DFT results

Q: What does PBEsol+DMFT give for monoclinic VPt₂S₃Se₃ (space group Cm, no. 8) (in the SnPt₂S₃Se₃ lattice)?
A: The Sommerfeld constant is 90.45 mJ/(mol K²).